DFT results

formula & symmetry & method & cell volume [Å³] & number of atoms in the cell \\
\hline
Co$_5$BSi$_2$ & I4/mcm & r2SCAN & 317.5 & 32 \\